First-principles data

Q: What does r2SCAN give for Ca2CoAlO6 (C2/m) (with the lattice vectors of Ca2IrAlO6)?
A: The calculated VBM–CBM gap is 0.00 eV.